First-principles data

tetragonal LaPdPt2 [No. 123] / r2SCAN / unit-cell volume: 74.60 Å³ / number of atoms in the cell: 4
monoclinic ordered Mg0.5Zn0.5ZrP2O8 [No. 12] / SevenNet-0 (machine-learned potential) / unit-cell volume: 599.8 Å³ / number of atoms in the cell: 48